{"formula": "CrTi₃Sn₂(PO₄)₆", "sg": "#146", "xc": "r²SCAN+U", "electron effective mass mn* (density of states) [m₀]": 16, "NC (300 K) [cm^-3]": 1.6e+21, "gap to the next-higher conduction band in the same spin channel [eV]": 0.19, "opposite-spin CB edge relative to the overall CB minimum [eV]": 0.26, "m*_DOS,h [m₀]": 17, "hole effective density of states (Nv) at 300 K [cm^-3]": 1.8e+21}
{"formula": "CeNiUO₆", "sg": "#163", "xc": "r²SCAN+U", "electron effective mass mn* (density of states) [m₀]": 42, "NC (300 K) [cm^-3]": 6.8e+21, "gap to the next-higher conduction band in the same spin channel [eV]": 0.00, "opposite-spin CB edge relative to the overall CB minimum [eV]": 0.04, "effective mass of holes [m₀]": 7.1, "m*_DOS,h [m₀]": 9.8}
{"formula": "NdSmBr₃", "sg": "#12", "xc": "r²SCAN+rVV10", "electron effective mass mn* (density of states) [m₀]": 4.4, "NC (300 K) [cm^-3]": 2.3e+20, "spacing of the two lowest CBs [eV]": 0.04, "effective mass of holes [m₀]": 2.8, "m*_DOS,h [m₀]": 4.2, "hole effective density of states (Nv) at 300 K [cm^-3]": 2.1e+20}
{"formula": "orthorhombic BeSiN2", "sg": "Pna21", "xc": "r²SCAN", "electron effective mass mn* (density of states) [m₀]": 0.78, "NC (300 K) [cm^-3]": 1.7e+19, "spacing of the two lowest CBs [eV]": 0.22, "effective mass of holes [m₀]": 1.6, "m*_DOS,h [m₀]": 2.5, "hole effective density of states (Nv) at 300 K [cm^-3]": 9.7e+19}